Calculated properties

monoclinic Ga₂Sr₄Si₅ [P2/m, no. 10] / DFT (r2SCAN) / colour CIELAB (L*): 74 / colour CIELAB (a*): -5 / colour CIELAB (b*): 1 / colour CIELAB (C*): 5
Cu4InP10 [R3m] / DFT (r2SCAN) / colour CIELAB (L*): 66 / colour CIELAB (a*): 0.00 / colour CIELAB (b*): -3 / colour CIELAB (C*): 3
tetragonal PdTi₃O [I4/mcm, no. 140] / DFT (r2SCAN) / colour CIELAB (L*): 76 / colour CIELAB (a*): 2 / colour CIELAB (b*): -2 / colour CIELAB (C*): 3
tetragonal La₄SrSe₅ [I4/mmm, no. 139] / r²SCAN+rVV10 / colour CIELAB (L*): 52 / colour CIELAB (a*): -8 / colour CIELAB (b*): 22 / colour CIELAB (C*): 23
orthorhombic Ga₄Cu₄Sr₃ [Immm, no. 71] / DFT (r2SCAN) / colour CIELAB (L*): 85 / colour CIELAB (a*): -3 / colour CIELAB (b*): 7 / colour CIELAB (C*): 7
tetragonal MnSr₂O₃Br [P4/nmm, no. 129] / r²SCAN+U+rVV10 / colour CIELAB (L*): 39 / colour CIELAB (a*): 1 / colour CIELAB (b*): 3 / colour CIELAB (C*): 3
hexagonal Zr₄C₃As [P6₃/mmc, no. 194] / DFT (r2SCAN) / colour CIELAB (L*): 70 / colour CIELAB (a*): -1 / colour CIELAB (b*): -2 / colour CIELAB (C*): 2
hexagonal NiDyP [P6₃/mmc, no. 194] / DFT (r2SCAN) / colour CIELAB (L*): 70 / colour CIELAB (a*): 10 / colour CIELAB (b*): 12 / colour CIELAB (C*): 16
hexagonal AuPd₃YB [P6/mmm, no. 191] / DFT (r2SCAN) / colour CIELAB (L*): 80 / colour CIELAB (a*): 2 / colour CIELAB (b*): 6 / colour CIELAB (C*): 6
tetragonal NiV₂Si [P4/mmm, no. 123] / DFT (r2SCAN) / colour CIELAB (L*): 78 / colour CIELAB (a*): 3 / colour CIELAB (b*): 3 / colour CIELAB (C*): 5
cubic Sn₂Ti₆C [Fm3̄m, no. 225] / DFT (r2SCAN) / colour CIELAB (L*): 77 / colour CIELAB (a*): -7 / colour CIELAB (b*): 6 / colour CIELAB (C*): 9
BaMg5 [F-43m] / DFT (r2SCAN) / colour CIELAB (L*): 91 / colour CIELAB (a*): 1 / colour CIELAB (b*): 2 / colour CIELAB (C*): 2
ThCr2Si2-type Pd₂LaAs₂ / DFT (r2SCAN) / colour CIELAB (L*): 75 / colour CIELAB (a*): -1 / colour CIELAB (b*): 2 / colour CIELAB (C*): 3
Li2Mg6Pd [P-3m1] / DFT (r2SCAN) / colour CIELAB (L*): 90 / colour CIELAB (a*): -2 / colour CIELAB (b*): 1 / colour CIELAB (C*): 2
La3Ru3Al [Cmcm] / DFT (r2SCAN) / colour CIELAB (L*): 81 / colour CIELAB (a*): 0.00 / colour CIELAB (b*): 0.00 / colour CIELAB (C*): 0.00
Cr2B3 [Cmcm] / DFT (r2SCAN) / colour CIELAB (L*): 78 / colour CIELAB (a*): 1 / colour CIELAB (b*): 3 / colour CIELAB (C*): 4
monoclinic Zn₂Ca₂Ge [C2/m, no. 12] / DFT (r2SCAN) / colour CIELAB (L*): 76 / colour CIELAB (a*): -2 / colour CIELAB (b*): 2 / colour CIELAB (C*): 3
orthorhombic Zn₆AgRh [Pmm2, no. 25] / DFT (r2SCAN) / colour CIELAB (L*): 80 / colour CIELAB (a*): 4 / colour CIELAB (b*): 6 / colour CIELAB (C*): 7
rhombohedral Hg₄Te₃S [R3m, no. 160] / r²SCAN+rVV10 / colour CIELAB (L*): 67 / colour CIELAB (a*): 0.00 / colour CIELAB (b*): 5 / colour CIELAB (C*): 5
hexagonal GaTaTi₂C₂ [P6₃/mmc, no. 194] / DFT (r2SCAN) / colour CIELAB (L*): 77 / colour CIELAB (a*): 1 / colour CIELAB (b*): 5 / colour CIELAB (C*): 5
tetragonal AuPd₂Sc [P4/mmm, no. 123] / DFT (r2SCAN) / colour CIELAB (L*): 83 / colour CIELAB (a*): 0.00 / colour CIELAB (b*): -5 / colour CIELAB (C*): 5
monoclinic CuPtPdLa₂ [P2₁/m, no. 11] / DFT (r2SCAN) / colour CIELAB (L*): 72 / colour CIELAB (a*): 0.00 / colour CIELAB (b*): 0.00 / colour CIELAB (C*): 0.00
orthorhombic PdNiW [Cmcm, no. 63] / DFT (r2SCAN) / colour CIELAB (L*): 81 / colour CIELAB (a*): 0.00 / colour CIELAB (b*): 0.00 / colour CIELAB (C*): 0.00
monoclinic Zn₁₁CuY [C2/m, no. 12] / DFT (r2SCAN) / colour CIELAB (L*): 82 / colour CIELAB (a*): 1 / colour CIELAB (b*): -4 / colour CIELAB (C*): 4
tetragonal InSrBa [I4mm, no. 107] / DFT (r2SCAN) / colour CIELAB (L*): 77 / colour CIELAB (a*): 0.00 / colour CIELAB (b*): 10 / colour CIELAB (C*): 10
orthorhombic Rh₅NbHf₂ [Pbam, no. 55] / DFT (r2SCAN) / colour CIELAB (L*): 77 / colour CIELAB (a*): 0.00 / colour CIELAB (b*): 1 / colour CIELAB (C*): 1
cubic SnPdMgLi [F4̄3m, no. 216] / DFT (r2SCAN) / colour CIELAB (L*): 52 / colour CIELAB (a*): 3 / colour CIELAB (b*): -35 / colour CIELAB (C*): 35
orthorhombic Ga₂La₅ [Ibam, no. 72] / DFT (r2SCAN) / colour CIELAB (L*): 85 / colour CIELAB (a*): -1 / colour CIELAB (b*): 1 / colour CIELAB (C*): 2
monoclinic La₄SiTeSe₂ [P2/m, no. 10] / r²SCAN+rVV10 / colour CIELAB (L*): 58 / colour CIELAB (a*): 1 / colour CIELAB (b*): -1 / colour CIELAB (C*): 2
monoclinic GaIrHf₂ [P2₁/m, no. 11] / DFT (r2SCAN) / colour CIELAB (L*): 76 / colour CIELAB (a*): -2 / colour CIELAB (b*): 4 / colour CIELAB (C*): 4
orthorhombic Zn₃Ir₂Sr [Cmcm, no. 63] / DFT (r2SCAN) / colour CIELAB (L*): 77 / colour CIELAB (a*): -2 / colour CIELAB (b*): 6 / colour CIELAB (C*): 6
Cr4AlSi [P4/mmm] / DFT (r2SCAN) / colour CIELAB (L*): 77 / colour CIELAB (a*): 0.00 / colour CIELAB (b*): -3 / colour CIELAB (C*): 3